Computed values

With DFT (r2SCAN), we obtain for A15 Ti3Ir a states at the Fermi level of 0.94 per eV per atom.

With DFT (r2SCAN), we obtain for Y3Si2 (P4/mbm) a magnetic moment of 0.14 μB/atom.